Computed values

When ScOBr (R-3m) is calculated with r2SCAN+rVV10, the net moment per formula unit is 0.00 μB.
When the tungsten ruthenium oxide WRuO<sub>4</sub> (P-6m2, no. 187) is calculated with DFT (LDA) (remark: another spin order may be lower), the net moment is 0.50 μB per formula unit.
When Fe<sub>6</sub>GaTl intermetallic (P4/mmm, no. 123) is calculated with BEEF-vdW (remark: another spin order may be lower), the net moment is 14.18 μB/formula unit.
When the sodium aluminum molybdenum oxide NaAlMo<sub>2</sub>O<sub>8</sub> (C2/c, no. 15) is calculated with DFT (r2SCAN), the net moment is 0.00 μB/formula unit.
We ran r2SCANh on Ag1 B1 O4 Zn2 (Pc, no. 7) and found that its total magnetic moment per formula unit is 0.00 μB.
When NbSbO4F2 (I212121) is calculated with DFT (r2SCAN), the magnetic moment is 0.00 μB/formula unit.
When the erbium titanium germanide ErTiGe (P4/nmm, no. 129) is calculated with DFT (PBE) (remark: 4f moments left out), the net moment per formula unit is 0.16 μB.
When MnBe3 (P4/mmm) is calculated with DFT (r2SCAN), the magnetic moment is 0.00 μB/formula unit.
When Ca<sub>2</sub>MgRh<sub>2</sub> intermetallic (Immm, no. 71) is calculated with DFT (r2SCAN), the magnetic moment per formula unit is 0.00 μB.
We ran hybrid DFT (HSE06) on Ba2MnMoO6 (I4/mmm) (remark: not the ground state) and found that its magnetic moment is 5.0 μB per formula unit.
We ran DFT (PBEsol) on LuCo2Ni (P4/mmm) (remark: another spin order may be lower) and found that its net magnetic moment is 2.55 μB/formula unit.
We ran HSE06+D3 on I1 Sb1 Zn2 (I-42d, no. 122) and found that its net moment is 0.00 μB/formula unit.
We ran r2SCAN+rVV10 on the cesium scandium zirconium nitride CsScZr<sub>3</sub>N<sub>5</sub> (R3m, no. 160) and found that its magnetic moment per formula unit is 0.00 μB.
When the tungsten molybdenum sulfide W<sub>7</sub>MoS<sub>16</sub> (P-6m2, no. 187) is calculated with HSE06+D3, the net moment is 0.00 μB/formula unit.
We ran DFT (r2SCAN) on Ru4Ir6Sb11Te9 (P1) and found that its total spin moment per formula unit is 0.00 μB.
We ran MS2 on ilmenite FeTiO3 (R-3) and found that its total magnetic moment per formula unit is 0.00 μB.
When the silver copper fluoride AgCuF<sub>3</sub> (C2/c, no. 15) is calculated with DFT (r2SCAN), the total magnetic moment is 0.00 μB per formula unit.
We ran DFT (r2SCAN) on the platinum aluminum niobium oxide PtAlNbO<sub>6</sub> (P1, no. 1) and found that its total spin moment per formula unit is 0.00 μB.
When the magnesium tin selenide Mg<sub>2</sub>SnSe<sub>3</sub> (C2/c, no. 15) is calculated with DFT (r2SCAN), the magnetic moment per formula unit is 0.00 μB.
We ran r2SCAN+U+rVV10 on Al16 Cu16 O41 Si4 (P1, no. 1) (remark: the magnetic order is undecided) and found that its total magnetic moment is 2.00 μB/formula unit.
When the potassium strontium cadmium antimonide K<sub>2</sub>SrCdSb<sub>2</sub> (Pmc2<sub>1</sub>, no. 26) is calculated with r2SCAN+rVV10, the total magnetic moment is 0.00 μB per formula unit.
When HgPuV2O8 (C2/m) is calculated with DFT (r2SCAN), the magnetic moment is 4.00 μB per formula unit.
When the rubidium silver bromide Rb<sub>2</sub>AgBr<sub>3</sub> (Pnma, no. 62) is calculated with HSEsol, the total spin moment is 0.00 μB/formula unit.
When Tl2MoSe4 (P21/c) is calculated with DFT (r2SCAN), the magnetic moment is 0.00 μB/formula unit.